BrCl (space group Cmcm) by r2SCAN+rVV10 and r2SCAN -> position of the strongest infrared absorption band 29 cm⁻¹, integrated molar absorption coefficient of the strongest IR band 424 km/mol, total IR intensity 707 km/mol, highest LO frequency of the IR-active modes 281 cm⁻¹
Ba1 O6 Ru1 Te1 (space group P312) by r2SCAN and HSE06 -> position of the strongest infrared absorption band 408 cm⁻¹, integrated molar absorption coefficient of the strongest IR band 2861 km/mol, total IR intensity 5452 km/mol, highest LO frequency of the IR-active modes 701 cm⁻¹
Cr1 O4 Zn1 (space group Cmcm) by DFT-r2SCAN -> position of the strongest infrared absorption band 807 cm⁻¹, integrated molar absorption coefficient of the strongest IR band 1457 km/mol, total IR intensity 3993 km/mol, highest LO frequency of the IR-active modes 1025 cm⁻¹
Mo1 Se8 W3 (space group P6̄m2) by r2SCAN+rVV10 and r2SCAN -> position of the strongest infrared absorption band 287 cm⁻¹, integrated molar absorption coefficient of the strongest IR band 85.7 km/mol, total IR intensity 186 km/mol, highest LO frequency of the IR-active modes 355 cm⁻¹